Simulation summary

monoclinic BaUO$_2$(PO$_4$)F (P2$_1$/c) by r2SCAN shifted to the HSE06 gap => long-wavelength limit of the optical refractive index n$_∞$ 1.75, high-frequency dielectric constant ε$_∞$ 3.07, refractive index at 589 nm 1.78, Δn(λ → ∞) 0.077, birefringence Δn at 589 nm 0.072, V-number 36
orthorhombic CsLiLa$_2$Se$_4$ (Cmcm) by r2SCAN+rVV10 shifted to the HSE06 gap => long-wavelength limit of the optical refractive index n$_∞$ 2.32, high-frequency dielectric constant ε$_∞$ 5.39, refractive index at 589 nm 2.48, Δn(λ → ∞) 0.042, birefringence Δn at 589 nm 0.059, E$_{onset}$ (direct absorption, α = 1/μm) 2.90 eV
monoclinic CuBeF$_5$ (C2/c) by r2SCAN shifted to the HSE06 gap => long-wavelength limit of the optical refractive index n$_∞$ 1.67, high-frequency dielectric constant ε$_∞$ 2.80, refractive index at 589 nm 1.74, Δn(λ → ∞) 0.153, birefringence Δn at 589 nm 0.204, V-number 12
rhombohedral Cs$_3$Ac$_3$PuS$_8$ (R$\bar{3}$m) by r2SCAN+rVV10 shifted to the HSE06 gap => long-wavelength limit of the optical refractive index n$_∞$ 2.05, high-frequency dielectric constant ε$_∞$ 4.21, refractive index at 589 nm 2.19, Δn(λ → ∞) 0.136, birefringence Δn at 589 nm 0.230, E$_{onset}$ (direct absorption, α = 1/μm) 2.19 eV
La7Br12Cl (R-3) by r2SCAN+rVV10 shifted to the HSE06 gap => long-wavelength limit of the optical refractive index n$_∞$ 4.62, high-frequency dielectric constant ε$_∞$ 21.3, refractive index at 589 nm 1.19, Δn(λ → ∞) 3.543, birefringence Δn at 589 nm 0.762, E$_{onset}$ (direct absorption, α = 1/μm) 0.26 eV
monoclinic Y$_2$MgF$_8$ (C2/m) by r2SCAN shifted to the HSE06 gap => long-wavelength limit of the optical refractive index n$_∞$ 1.48, high-frequency dielectric constant ε$_∞$ 2.20, refractive index at 589 nm 1.49, Δn(λ → ∞) 0.039, birefringence Δn at 589 nm 0.040, V-number 100
orthorhombic LaZn$_3$As$_3$ (Pnma) by r2SCAN shifted to the HSE06 gap => long-wavelength limit of the optical refractive index n$_∞$ 3.88, high-frequency dielectric constant ε$_∞$ 15.0, refractive index at 589 nm 4.68, Δn(λ → ∞) 0.171, birefringence Δn at 589 nm 0.398, E$_{onset}$ (direct absorption, α = 1/μm) 0.97 eV
Sr2PbSnSe4 (P2/m) by r2SCAN+rVV10 shifted to the HSE06 gap => long-wavelength limit of the optical refractive index n$_∞$ 2.83, high-frequency dielectric constant ε$_∞$ 7.99, refractive index at 589 nm 3.19, Δn(λ → ∞) 0.047, birefringence Δn at 589 nm 0.091, E$_{onset}$ (direct absorption, α = 1/μm) 2.22 eV